Simulation summary

V4SbS8 (space group No. 216)
functional: r²SCAN
net spin moment: 0.58 μB per atom

Ni2MnGa (space group C2/m)
functional: r²SCAN
net spin moment: 1.15 μB per atom
observed: Ni2MnGa (L21, Fm-3m): saturation moment per atom 1.04 μB (spontaneous magnetisation at 4.2 or 5 K)

AgIn2AsTe2 (space group No. 119)
functional: r²SCAN
net spin moment: 0.00 μB per atom

Cu4Mn13Al11Te32 (space group No. 156)
functional: r2SCAN+rVV10
remark: the magnetic order is undecided
net spin moment: 0.23 μB per atom

GdHg3 (space group No. 194)
functional: r²SCAN
net spin moment: 0.00 μB per atom

monoclinic potassium ferricyanide (space group No. 14)
functional: r²SCAN
net spin moment: 0.06 μB per atom

ZrCo8Zn3 (space group P3m1)
functional: r²SCAN
net spin moment: 1.04 μB per atom

AuSi2P3 (space group Cc)
functional: r2SCAN+rVV10
net spin moment: 0.00 μB per atom

Sb2O3 (antimony trioxide) (space group No. 164)
functional: r2SCAN+rVV10
net spin moment: 0.00 μB per atom

SnReF6 (space group No. 148)
functional: LDA
net spin moment: 0.38 μB per atom

SrCdS2 (space group Pnma)
functional: r²SCAN
net spin moment: 0.00 μB per atom

Zr5O3 (space group No. 36)
functional: r²SCAN
net spin moment: 0.00 μB per atom

CrRh4 (space group No. 87)
functional: MS-B86bl
net spin moment: 0.37 μB per atom

In8Pb2Sn (space group No. 12)
functional: r²SCAN
net spin moment: 0.00 μB per atom

2H-LiTaS2
functional: r2SCAN+rVV10
net spin moment: 0.00 μB per atom

Ba3Cu4Sb4 (space group No. 12)
functional: r²SCAN
net spin moment: 0.00 μB per atom

V3Te2Se2 (space group C2/m), spins alternating (010) planes
functional: PBEsol
net spin moment: 0.00 μB per atom

CeCdTl (space group No. 194)
functional: r²SCAN
net spin moment: 0.00 μB per atom

Zr3Au2In (space group No. 123)
functional: r²SCAN
net spin moment: 0.01 μB per atom

Sc3P2 (space group Pnma)
functional: PBEsol
net spin moment: 0.00 μB per atom

TiCuSn (space group No. 186)
functional: r²SCAN
net spin moment: 0.00 μB per atom

NpCuSbO (space group No. 129)
functional: PBEsol
net spin moment: 0.83 μB per atom

Ir2Co5 (space group No. 166), (11-20) surface plane, thickness t = 5.2 Å
functional: PBEsol
net spin moment: 1.36 μB per atom

Fe2H2Br7 (space group No. 1)
functional: r2SCAN+U+rVV10
net spin moment: 0.00 μB per atom